Calculated properties

r2SCAN meta-GGA predicts that Zn2Cu6Pd (C2/m, #12) has a unit cell volume (Z = 2) of 220.9 Å³. SOGGA predicts that Ag3CdTi4Zr4 (I4mm, #107) has a cell volume (Z = 2) of 446.8 Å³. r2SCAN+U gives V4CaO9 (P4/n, #85) a volume of the conventional unit cell of 345.5 Å³, a number of atoms in the cell of 28 and a volume per atom of 12.34 Å³. r2SCAN meta-GGA gives Y2Ni7Pt48Zn7 (Fm-3m) a volume of the conventional unit cell of 3820 Å³, a number of formula units Z of 4 and a volume per atom of 14.92 Å³. LAK predicts that half-Heusler CuMgSb has a volume of the unit cell (12 atoms) of 245.3 Å³. r2SCAN+U gives PbNi3(P2O7)2 (P21/c) a unit cell volume (Z = 2) of 502.9 Å³. r2SCAN meta-GGA predicts that monoclinic TaInO4 has a unit cell volume of 145.1 Å³ and a number of formula units Z of 2. vdW-DF predicts that Al2TeSe (P3m1) has a volume of the conventional unit cell of 250.1 Å³ and a number of atoms in the cell of 8. r2SCAN meta-GGA predicts that Sn3Rh4As (Pm, #6) has a unit cell volume of 142.7 Å³ and a number of atoms in the cell of 8. r2SCAN meta-GGA gives AlLuF6 (R-3, #148) a cell volume V (hexagonal axes, 24 atoms) of 339.8 Å³. PET-OMat-S (machine-learned potential) gives MnAuNiIn (P4/nmm) a unit-cell volume (Z = 2) of 129.9 Å³. optB88-vdW gives Cu2ZnCl6 (C2/m) a unit cell volume (18 atoms) of 363.4 Å³. HSE06 hybrid DFT predicts that Al2MgBa (C2/m, #12) has a volume of the conventional unit cell of 237.9 Å³, a number of formula units Z of 2 and a volume per atom of 29.74 Å³. DFT (PBE) predicts that SrLiP (P-62m, #189) has a cell volume of 204.9 Å³ and a number of formula units Z of 3. r2SCAN meta-GGA predicts that rock salt ZrN (Fm-3m, #225) has a unit-cell volume of 96.46 Å³ and a number of formula units Z of 4. DFT (PBEsol) gives CoNi (Fddd, #70) (remark: doubtful: it relaxed to a cell whose proportions differ from the given one's by over 8%) a volume of the unit cell (Z = 8) of 166.4 Å³.